Simulation summary

Compound; Space group; Method; Remark; Highest zone-center phonon frequency [cm⁻¹]
orthorhombic CsI₂Br; No. 62; r2SCAN+rVV10; without LO-TO splitting; 166